Simulation summary

crystal & symmetry & case & theory & remark & result \\
\hline
CoNdSi & P4/nmm & - & r²SCAN & - & stiffness coefficient c$_{11}$ 167 GPa; stiffness coefficient c$_{12}$ 25.1 GPa; stiffness coefficient c$_{13}$ 52.2 GPa; stiffness coefficient c$_{33}$ 65.9 GPa; stiffness coefficient c$_{44}$ 34.6 GPa; stiffness coefficient c$_{66}$ 87.6 GPa \\
CuGeO$_3$ & P2$_1$/c & (100) surface, half a layer of O termination above half a layer of Ge, half a layer of O and O, from the bulk band edges & r²SCAN & - & conduction band minimum below the vacuum level 5.5 eV \\
YPo & P6$_3$/mmc & - & GGA-PBEsol & without LO-TO splitting & highest optical phonon frequency at Γ 160 cm-1 \\
In$_4$NiCoCa$_2$ & Amm2 & in the Ca$_2$NiAuIn$_4$ lattice & r²SCAN & - & magnetic moment per atom 0.2 μB per atom \\
IrMgBaSi & P4/nmm & - & r²SCAN & - & ρλ along the worst axis 103 ×10⁻¹⁶ Ω m² \\
Mo$_2$Ta$_4$C$_3$ & P3m1 & - & r²SCAN & - & heat of formation -0.5 eV/atom \\
CsLuMgSe3 & Cmcm & - & r2SCAN with spin–orbit coupling & - & SOC-induced valence-band spin splitting 0.00 meV; coefficient α of the SOC-induced valence-band spin splitting 0.00 eV Å; conduction-band spin splitting Δ$_c$ 0.00 meV; conduction-band spin-splitting coefficient α 0.00 eV Å \\
C$_2$H$_3$BF$_4$LiN & P2$_1$/c & - & r2SCAN+rVV10 & - & absolute value of eQV_zz/h at the boron nucleus 0.375 MHz; highest NQR transition frequency for B 0.189 MHz; N-site V$_{zz}$ -6.64 ×10²¹ V/m²; (V$_{xx}$ − V$_{yy}$)/V$_{zz}$ at the N site 0.01; absolute value of eQV_zz/h at the nitrogen nucleus 3.28 MHz; highest NQR transition frequency for N 2.47 MHz \\
DyTbK$_2$Se$_4$ & P2/m & - & r2SCAN+rVV10 & - & electron effective mass along b 0.46 m_0; electron effective mass along a direction 2° from [100] 0.47 m_0; electron effective mass along a direction 2° from the reciprocal axis c* 0.72 m_0 \\
Cs$_2$O$_2$ & Immm & Cs vacancy & r2SCAN+rVV10 with HSE06 band edges & further charges may be stable & charge-state transition level (0/-1) referenced to the VBM 1.28 eV; charge-state transition level (0/-1) under the CBM 1.94 eV \\
MgAgAu2Zn2 & P-3m1 & - & r²SCAN & - & L* value 93; CIE a* 0.00; b* (CIELAB color) 8; C* (CIELAB color) 8 \\
GaInZnO$_4$ & R3m & Si dopant on an In site & r2SCAN with HSE06 band edges & further charges may be stable & charge-state transition level (+1/0) under the CBM 0.03 eV \\
TiSc$_2$CoO$_6$ & R3 & for T = 300 K & r2SCAN+U & - & ω at 50% κ$_{ph}$ accumulation 78 cm-1; ω at 90% κ$_{ph}$ accumulation 191 cm-1 \\
α-B & R-3m & - & r²SCAN & - & hole Fröhlich polaron binding energy 1 meV; electron Fröhlich polaron binding energy 2 meV \\
tetragonal CuAlSe$_2$ (101) on top of hexagonal InN (11$\bar{2}$0) & - & - & r2SCAN+rVV10 & - & work of separation per unit area 1.34 J/m²; shortest nearest-neighbor distance across the interface 1.82 Å; potential step due to the interface dipole 0.36 eV \\
TcNbSc & P4/nmm & - & r2SCAN+rVV10 & - & shear modulus 70 GPa; modulus of elasticity 176 GPa \\
tetragonal ZrH$_2$ (101) on top of orthorhombic PdGe (011) & - & - & r2SCAN+rVV10 & - & work of separation per unit area 2.19 J/m²; shortest nearest-neighbor distance across the interface 2.24 Å; contact potential difference -1.04 eV \\
HfScSi$_2$ & P2$_1$/m & (110) surface & r²SCAN & - & surface formation energy 1.6 J/m² \\
Sr2CaZn2Ge2 & R-3m & - & r2SCAN+rVV10 & - & stiffness coefficient c$_{11}$ 110 GPa; stiffness coefficient c$_{12}$ 19.1 GPa; stiffness coefficient c$_{13}$ 13.9 GPa; stiffness coefficient c$_{33}$ 55.6 GPa; stiffness coefficient c$_{44}$ 11.9 GPa; stiffness coefficient c$_{14}$ 2.2 GPa \\
Na3Ag5F8 & R-3m & - & HSE06 & - & calculated lowest direct bandgap 1.88 eV; calculated band gap including spin-orbit coupling 1.84 eV \\
Cu$_5$Pt$_6$Cr & Immm & - & r²SCAN & - & largest spin magnetic moment in an atom-centered sphere 2.75 Bohr magnetons \\
Cd0.625Mg0.375Se/ZnTe on ZnTe(001) & - & - & HSE06 with spin–orbit coupling & - & conduction band discontinuity ΔE$_c$ (positive if higher in the second layer) 0.987 eV; valence band discontinuity ΔE$_v$ (positive if higher in the first layer) -1.057 eV; calculated band gap of the first layer 2.059 eV; calculated band gap of the second layer 1.989 eV \\
Li$_2$PoO$_3$ & Cmme & - & r2SCAN shifted to the HSE06 gap with spin–orbit coupling & - & index of refraction along a at a wavelength of 589 nm 2.24; b-axis refractive index at 589 nm 1.92; n (E ∥ c, λ = 589 nm) 1.81 \\
RhVMo$_2$ & P4/mmm & - & HSE06 & doubtful: it includes the strain energy of another functional's geometry & heat of formation 0.0 eV/atom \\